First-principles data

Compound & Functional & Unit cell volume [Å³] & Number of formula units Z \\
\hline
velikite (SnHgCu$_{2}$S$_{4}$) & PBE0-1/3 & 348.9 & 2 \\